Simulation summary

When Ga<sub>5</sub>Au<sub>3</sub>Ca<sub>2</sub> (Ibam) is calculated with DFT-r2SCAN, the free-carrier plasma frequency is 4.49 eV, the rms band velocity at the Fermi level is 6.46 ×10⁵ m/s, the product of electrical resistivity ρ and carrier mean free path λ is 16.9 ×10⁻¹⁶ Ω m², the minimum plasma energy ħω_p is 4.24 eV, the maximum Drude plasma frequency is 4.75 eV and the resistivity–mean free path product along the best axis is 14.4 ×10⁻¹⁶ Ω m².

When SnIn<sub>2</sub>Cu<sub>2</sub> (C2/c) is calculated with DFT-r2SCAN, the free-carrier plasma frequency is 5.61 eV, the rms band velocity at the Fermi level is 8.89 ×10⁵ m/s, the product of electrical resistivity ρ and carrier mean free path λ is 14.8 ×10⁻¹⁶ Ω m², the minimum plasma energy ħω_p is 4.95 eV, the maximum Drude plasma frequency is 6.00 eV and the resistivity–mean free path product along the best axis is 13.5 ×10⁻¹⁶ Ω m².

When Pt<sub>2</sub>Mg<sub>3</sub>Y (C2/m) is calculated with DFT-r2SCAN, the free-carrier plasma frequency is 3.95 eV, the rms band velocity at the Fermi level is 5.27 ×10⁵ m/s, the product of electrical resistivity ρ and carrier mean free path λ is 18.5 ×10⁻¹⁶ Ω m², the minimum plasma energy ħω_p is 2.96 eV, the maximum Drude plasma frequency is 4.64 eV and the resistivity–mean free path product along the best axis is 13.5 ×10⁻¹⁶ Ω m².

When Ba7Ca5 (C2/m) is calculated with DFT-r2SCAN, the free-carrier plasma frequency is 1.59 eV, the rms band velocity at the Fermi level is 2.57 ×10⁵ m/s, the product of electrical resistivity ρ and carrier mean free path λ is 54.0 ×10⁻¹⁶ Ω m², the minimum plasma energy ħω_p is 1.37 eV, the maximum Drude plasma frequency is 1.74 eV and the resistivity–mean free path product along the best axis is 47.4 ×10⁻¹⁶ Ω m².

We ran DFT-r2SCAN on AuSr<sub>2</sub>Si<sub>2</sub> (C2/m) and found that its free-carrier plasma frequency is 2.45 eV, its rms band velocity at the Fermi level is 3.70 ×10⁵ m/s, its product of electrical resistivity ρ and carrier mean free path λ is 33.5 ×10⁻¹⁶ Ω m², its minimum plasma energy ħω_p is 1.51 eV, its maximum Drude plasma frequency is 3.34 eV and its resistivity–mean free path product along the best axis is 20.1 ×10⁻¹⁶ Ω m².

When Pd6CuBi (P4/mmm) is calculated with DFT-r2SCAN, the free-carrier plasma frequency is 3.38 eV, the rms band velocity at the Fermi level is 3.06 ×10⁵ m/s, the product of electrical resistivity ρ and carrier mean free path λ is 15.9 ×10⁻¹⁶ Ω m², the minimum plasma energy ħω_p is 3.04 eV, the maximum Drude plasma frequency is 3.98 eV and the resistivity–mean free path product along the best axis is 10.8 ×10⁻¹⁶ Ω m².

When MoW<sub>2</sub>Ta (F-43m) is calculated with DFT-r2SCAN, the free-carrier plasma frequency is 6.92 eV, the rms band velocity at the Fermi level is 8.30 ×10⁵ m/s and the product of electrical resistivity ρ and carrier mean free path λ is 9.30 ×10⁻¹⁶ Ω m².

When Y12Cu5In (Immm) is calculated with DFT-r2SCAN, the free-carrier plasma frequency is 1.50 eV, the rms band velocity at the Fermi level is 1.71 ×10⁵ m/s, the product of electrical resistivity ρ and carrier mean free path λ is 40.7 ×10⁻¹⁶ Ω m², the minimum plasma energy ħω_p is 1.25 eV, the maximum Drude plasma frequency is 1.72 eV and the resistivity–mean free path product along the best axis is 31.2 ×10⁻¹⁶ Ω m².

We ran DFT-r2SCAN on Sn<sub>4</sub>FeMg (I4/mcm) and found that its free-carrier plasma frequency is 3.46 eV, its rms band velocity at the Fermi level is 6.47 ×10⁵ m/s, its product of electrical resistivity ρ and carrier mean free path λ is 27.3 ×10⁻¹⁶ Ω m², its minimum plasma energy ħω_p is 2.65 eV, its maximum Drude plasma frequency is 4.68 eV and its resistivity–mean free path product along the best axis is 15.7 ×10⁻¹⁶ Ω m².

When Pd4Au2Sn (P1) is calculated with DFT-r2SCAN, the free-carrier plasma frequency is 4.34 eV, the rms band velocity at the Fermi level is 6.15 ×10⁵ m/s, the product of electrical resistivity ρ and carrier mean free path λ is 17.1 ×10⁻¹⁶ Ω m², the minimum plasma energy ħω_p is 3.73 eV, the maximum Drude plasma frequency is 5.14 eV and the resistivity–mean free path product along the best axis is 13.2 ×10⁻¹⁶ Ω m².

When Co<sub>7</sub>Ge<sub>4</sub> (P-6m2) is calculated with DFT-r2SCAN, the free-carrier plasma frequency is 2.46 eV, the rms band velocity at the Fermi level is 2.11 ×10⁵ m/s, the product of electrical resistivity ρ and carrier mean free path λ is 18.3 ×10⁻¹⁶ Ω m², the minimum plasma energy ħω_p is 1.97 eV, the maximum Drude plasma frequency is 2.67 eV and the resistivity–mean free path product along the best axis is 15.3 ×10⁻¹⁶ Ω m².

We ran DFT-r2SCAN on AgRh<sub>2</sub>Sc<sub>3</sub> (P4/mmm) and found that its free-carrier plasma frequency is 4.75 eV, its rms band velocity at the Fermi level is 5.60 ×10⁵ m/s, its product of electrical resistivity ρ and carrier mean free path λ is 12.8 ×10⁻¹⁶ Ω m², its minimum plasma energy ħω_p is 4.50 eV, its maximum Drude plasma frequency is 5.22 eV and its resistivity–mean free path product along the best axis is 11.4 ×10⁻¹⁶ Ω m².

We ran DFT-r2SCAN on Ir<sub>6</sub>ScSi<sub>4</sub> (P-6m2) and found that its free-carrier plasma frequency is 2.62 eV, its rms band velocity at the Fermi level is 3.64 ×10⁵ m/s, its product of electrical resistivity ρ and carrier mean free path λ is 29.6 ×10⁻¹⁶ Ω m², its minimum plasma energy ħω_p is 2.31 eV, its maximum Drude plasma frequency is 3.16 eV and its resistivity–mean free path product along the best axis is 23.0 ×10⁻¹⁶ Ω m².

We ran DFT-r2SCAN on SnPt<sub>9</sub>Zr<sub>2</sub> (P4/mmm) and found that its free-carrier plasma frequency is 1.64 eV, its rms band velocity at the Fermi level is 2.87 ×10⁵ m/s, its product of electrical resistivity ρ and carrier mean free path λ is 59.7 ×10⁻¹⁶ Ω m², its minimum plasma energy ħω_p is 1.36 eV, its maximum Drude plasma frequency is 1.77 eV and its resistivity–mean free path product along the best axis is 51.8 ×10⁻¹⁶ Ω m².

We ran DFT-r2SCAN on YMgPdPt (F-43m) and found that its free-carrier plasma frequency is 6.13 eV, its rms band velocity at the Fermi level is 7.39 ×10⁵ m/s and its product of electrical resistivity ρ and carrier mean free path λ is 10.2 ×10⁻¹⁶ Ω m².

When dichromium triselenide (P-1) is calculated with DFT-r2SCAN, the free-carrier plasma frequency is 0.48 eV, the rms band velocity at the Fermi level is 2.07 ×10⁵ m/s, the product of electrical resistivity ρ and carrier mean free path λ is 481 ×10⁻¹⁶ Ω m², the minimum plasma energy ħω_p is 0.31 eV, the maximum Drude plasma frequency is 0.64 eV and the resistivity–mean free path product along the best axis is 286 ×10⁻¹⁶ Ω m².